DFT results

r2SCAN meta-GGA gives Ni$_3$Zn$_2$Ga$_2$ in R-3m a partial DOS of Ni 3d states at E$_F$ per eV and Ni atom of 0.32, a partial DOS of Zn 3d states at E$_F$ per eV and Zn atom of 0.010, a partial DOS of Ga 4s states at E$_F$ per eV and Ga atom of 0.034 and a partial DOS of Ga 4p states at E$_F$ per eV and Ga atom of 0.26. r2SCAN meta-GGA predicts that Ti2Cu in I4/mmm has a partial DOS of Ti 3d states at E$_F$ per eV and Ti atom of 0.38 and a partial DOS of Cu 3d states at E$_F$ per eV and Cu atom of 0.059. r2SCAN meta-GGA gives Sc$_4$Au$_2$ZnGa in R-3m a partial DOS of Sc 3d states at E$_F$ per eV and Sc atom of 0.83, a partial DOS of Au 5d states at E$_F$ per eV and Au atom of 0.15, a partial DOS of Zn 3d states at E$_F$ per eV and Zn atom of 0.009, a partial DOS of Ga 4s states at E$_F$ per eV and Ga atom of 0.018 and a partial DOS of Ga 4p states at E$_F$ per eV and Ga atom of 0.48. r2SCAN meta-GGA gives VPdB in Cmcm a partial DOS of V 3d states at E$_F$ per eV and V atom of 1.38, a partial DOS of Pd 4d states at E$_F$ per eV and Pd atom of 0.37 and a partial DOS of B 2p states at E$_F$ per eV and B atom of 0.077.